When ZnTiW(PO$_4$)$_3$ [R3c, no. 161] is calculated with r2SCAN+U, the m$_e$* (DOS) is 17 m₀, the CB effective density of states at room temperature is 1.7e+21 cm⁻³, the CB1–CB2 separation within the CBM spin channel is 0.00 eV, the exchange splitting between the conduction band minima of the two spin channels is 0.19 eV, the valence-band hole effective mass is 5.9 m₀ and the hole DOS effective mass is 6.4 m₀.
When K$_2$CdSb(SH)S$_3$ [P$\bar{1}$, no. 2] is calculated with r2SCAN+rVV10, the m$_e$* (DOS) is 2.5 m₀, the CB effective density of states at room temperature is 1e+20 cm⁻³, the spacing of the two lowest CBs is 0.10 eV, the valence-band hole effective mass is 2.7 m₀, the hole DOS effective mass is 5.4 m₀ and the effective valence band density of states (300 K) is 3.1e+20 cm⁻³.
We ran r2SCAN+rVV10 on C6H2ClLi2N9 [P1] and found that its m$_e$* (DOS) is 3.4 m₀, its CB effective density of states at room temperature is 1.6e+20 cm⁻³, its spacing of the two lowest CBs is 0.09 eV, its valence-band hole effective mass is 5.8 m₀, its hole DOS effective mass is 7.4 m₀ and its effective valence band density of states (300 K) is 5e+20 cm⁻³.
We ran r2SCAN+rVV10 on Sr2PuS4 [Pbam] and found that its m$_e$* (DOS) is 2.7 m₀, its CB effective density of states at room temperature is 1.1e+20 cm⁻³, its CB1–CB2 separation within the CBM spin channel is 0.00 eV, its exchange splitting between the conduction band minima of the two spin channels is 1.34 eV, its valence-band hole effective mass is 2.7 m₀ and its hole DOS effective mass is 1.7 m₀.
When RbUReO$_6$ [Imm2, no. 44] is calculated with r2SCAN+U, the m$_e$* (DOS) is 2.3 m₀, the CB effective density of states at room temperature is 9e+19 cm⁻³, the CB1–CB2 separation within the CBM spin channel is 0.02 eV, the valence-band hole effective mass is 0.94 m₀, the hole DOS effective mass is 3.2 m₀ and the effective valence band density of states (300 K) is 1.5e+20 cm⁻³.
When NbPtGa [F-43m] is calculated with r²SCAN, the m$_e$* (DOS) is 0.52 m₀, the CB effective density of states at room temperature is 9.4e+18 cm⁻³, the spacing of the two lowest CBs is 0.43 eV, the valence-band hole effective mass is 0.32 m₀, the hole DOS effective mass is 4.1 m₀ and the effective valence band density of states (300 K) is 2.1e+20 cm⁻³.
We ran r2SCAN+U on Ce$_4$MgTi$_3$O$_{12}$ [P$\bar{1}$, no. 2] and found that its m$_e$* (DOS) is 3.5 m₀, its CB effective density of states at room temperature is 1.6e+20 cm⁻³, its CB1–CB2 separation within the CBM spin channel is 0.05 eV, its exchange splitting between the conduction band minima of the two spin channels is 0.16 eV, its valence-band hole effective mass is 7.4 m₀ and its hole DOS effective mass is 5.7 m₀.
We ran r²SCAN on sodalite-type Ca$_4$Al$_6$O$_{12}$Te and found that its m$_e$* (DOS) is 0.40 m₀, its CB effective density of states at room temperature is 6.3e+18 cm⁻³, its spacing of the two lowest CBs is 1.57 eV, its valence-band hole effective mass is 18 m₀, its hole DOS effective mass is 28 m₀ and its effective valence band density of states (300 K) is 3.7e+21 cm⁻³.